Simulation summary

r2SCAN+rVV10 run on cubic ruthenium aluminide (110) grown on cubic aluminum arsenide (110) (remark: this method failed a lab check: work of separation) finished: work per unit area to separate the interface into two free surfaces = 2.32 J/m2
r²SCAN run on RbK₂OsO₄ (space group I4̄m2) finished: nearest-neighbour bond length d(Os–O) = 1.84 Å, nearest-neighbour bond length d(K–O) = 2.66 Å, nearest-neighbour bond length d(Rb–O) = 2.93 Å
MACE-MPA-0 (machine-learned potential) run on HfGeTe (space group P4/nmm) finished: lowest optical-branch frequency at the BZ center (negative for an imaginary mode) = 74.69 1/cm
r2SCAN+U run on BaTbCuO₂(BO₃) (space group P4bm) finished: Λ_50 (r2SCAN+U phonon BTE, 300 K) = 14.7 nm, four-phonon scattering fraction for heat-carrying modes at room temperature from the Boltzmann transport equation with r2SCAN+U = 12.0 %
r2SCAN+rVV10 run on La8IrSe4S3 (space group R-3m) finished: interband contribution to ε_2 at 0.5 eV = 57, interband contribution to ε_2 at 0.75 eV = 39, interband contribution to ε_2 at 1 eV = 25, interband contribution to ε_2 at 1.25 eV = 10, interband contribution to ε_2 at 1.5 eV = 5.6, interband contribution to ε_2 at 2 eV = 3.9
r2SCAN+rVV10 run on TlNpSn2Cl8 (space group P-1) finished: energy above the convex hull = 85 meV per atom, E_coh = 3.64 eV atom⁻¹, density = 4.35 g/cm3, E_form (SOC) = -1.545 eV atom⁻¹
PBEsol+DMFT run on VNiP (space group P-62m) finished: largest long-lived d-shell local moment in the paramagnetic state = 0.480 Bohr magnetons, maximum short-time (τ = 0) d-shell moment = 1.944 Bohr magnetons
r²SCAN run on BaAu₆Sn₂ (space group P4/mmm) finished: V_zz(Ba) = -2.43 ×10²¹ V/m², EFG asymmetry parameter η at the Ba site = 0.00, Ba quadrupolar coupling constant C_Q (absolute value) = 13.8 MHz, frequency of the uppermost Ba NQR line = 6.92 MHz, V_zz(Sn) = 8.18 ×10²¹ V/m², EFG asymmetry parameter η at the Sn site = 0.00
r2SCAN with HSE06 band edges run on YCuSe₂ (space group C2/m), bromine replacing selenium, 4i Wyckoff site with reduced coordinates (0.38, 0, 0.71) finished: E(+/0) - E_VBM = 1.91 eV, E_CBM - E(+/0) = 0.06 eV
r²SCAN run on TiPdCuIn (space group F4̄3m) finished: E_form = -0.40 eV atom⁻¹
r²SCAN run on TaNb₂Ru₃ (space group Pmma) finished: V_zz(Ta) = 8.00 ×10²¹ V/m², EFG asymmetry parameter η at the Ta site = 0.28, Ta quadrupolar coupling constant C_Q (absolute value) = 613 MHz, frequency of the uppermost Ta NQR line = 130 MHz, V_zz(Nb) = -1.75 ×10²¹ V/m², EFG asymmetry parameter η at the Nb site = 0.06
HSE06 run on alpha-quartz SiO₂ (space group P3₂21), magnesium replacing silicon complexed with magnesium replacing silicon (remark: Mg_Si–Mg_Si(-3) may not be converged; Mg_Si–Mg_Si can rearrange into a lower defect) finished: E(2-/3-) - E_VBM = 4.79 eV, E_CBM - E(2-/3-) = 2.99 eV
r2SCAN+rVV10 run on cubic cobalt disilicide (111) grown on cubic RbHgF₃(100) finished: shortest nearest-neighbor distance across the interface = 1.65 Å, interface dipole = 0.90 eV
r2SCAN+U run on Li₂RaMnV₂O₈ (space group P3̄) finished: energy above the convex hull = 1 meV per atom, density = 4.89 g/cm3, E_form (SOC) = -2.607 eV atom⁻¹
r²SCAN run on Y₄CuSe₃ (space group Cmmm) finished: electronic density of states at the Fermi level N(E_F) = 0.61 per eV per atom
r2SCAN+D3(BJ) run on CdSbO2F (space group P21/m), sheet, 1 layer finished: cleavage energy E_cl = 1.12 J/m2
r²SCAN run on ordered Ta₀.₅Nb₂.₅Sb (space group P4̄m2) finished: reflectance at 450 nm = 56 %, reflectance at 550 nm = 57 %, reflectance at 633 nm = 55 %, reflectance at 650 nm = 55 %
r²SCAN run on Zr₂CoRh (space group Pmc2₁) finished: electronic density of states at the Fermi level N(E_F) = 0.47 per eV per atom
r2SCANh run on Cs2CdSnTeSe3 (space group Cmm2) (remark: doubtful: it includes the strain energy of another functional's geometry) finished: energy relative to the Cm ordering = -0.660 meV per atom
r²SCAN run on TbRh₂B₂C (space group I4/mmm) finished: Bader volume averaged over Tb sites = 15.3 Å^3, Bader volume averaged over Rh sites = 16.2 Å^3, Bader volume averaged over B sites = 5.4 Å^3, Bader volume averaged over C sites = 14.9 Å^3
r2SCAN+rVV10 run on BaPdGa₆ (space group P4/mmm), (211) surface finished: surface formation energy = 1.10 J/m2
r²SCAN run on Y₄GaGe₃ (space group Pmm2) finished: Drude plasma frequency = 3.5 eV, root-mean-square Fermi velocity = 0.46 ×10⁶ m/s, ω_log = 17 meV, Allen–Dynes root-mean-square phonon frequency ω_2 = 18 meV, λ⟨ω²⟩ = 99 meV², phonon energy at which the cumulative electron-phonon coupling λ(ω) reaches half its total = 17 meV
r2SCAN+rVV10 run on SbH2Cl6 (space group C2/c) finished: effective mass of holes in the c direction = 3.5 mₑ, hole effective mass along the b axis = 3.6 mₑ, hole effective mass perpendicular to the bc plane = 6.0 mₑ
r2SCAN+rVV10 run on BaSbI (space group Cmcm) finished: V_zz(Ba) = 1.39 ×10²¹ V/m², EFG asymmetry parameter η at the Ba site = 0.05, Ba quadrupolar coupling constant C_Q (absolute value) = 7.94 MHz, frequency of the uppermost Ba NQR line = 3.97 MHz, V_zz(Sb) = -53.9 ×10²¹ V/m²
r2SCAN+rVV10 run on Tl₄Ce₃MnS₈ (space group R3̄m) finished: nearest-neighbour bond length d(Mn–S) = 2.70 Å, nearest-neighbour bond length d(Ce–S) = 2.80 Å, nearest-neighbour bond length d(Tl–S) = 3.19 Å
r²SCAN run on ScMg₂Pd₅ (space group I4/mmm) finished: average Sc Bader charge = 1.68 e, average Mg Bader charge = 1.57 e, average Pd Bader charge = -0.96 e
r2SCAN+rVV10 run on amorphous As₃₃Ge₃₂Se₃₅ (remark: a learned potential made the glass) finished: density = 4.71 g/cm3
HSE06 run on Hf4Nb4ZnIn (space group Cmmm) finished: E_form = -0.11 eV atom⁻¹
r2SCAN+rVV10 run on PbIn₂F₄ (space group I4/mmm) finished: nearest-neighbour bond length d(In–F) = 2.45 Å, nearest-neighbour bond length d(Pb–F) = 2.53 Å
HSE06 run on Mg2GeO4 (space group Fd-3m), +3.6% uniaxial strain along [001], other dimensions held finished: calculated minimum direct energy gap = 4.916 eV; vs expt.: Mg2GeO4 (spinel, Fd-3m): optical gap = 5.1 eV (film, spectroscopic ellipsometry)
r2SCAN+rVV10 shifted to the HSE06 gap run on GaH₂Br₅ (space group P1) finished: RI (long-wavelength limit) = 1.82, electronic part of the relative permittivity (ε_el) = 3.33, index of refraction n for 589 nm light = 1.86, long-wavelength refractive-index anisotropy = 0.153, refractive-index anisotropy at 589 nm = 0.164, Abbe value = 30
HSE06 run on In2Ga2AsSb3 (space group Pmm2), +1% biaxial strain in the (100) plane finished: calculated electronic band gap = 0.00 eV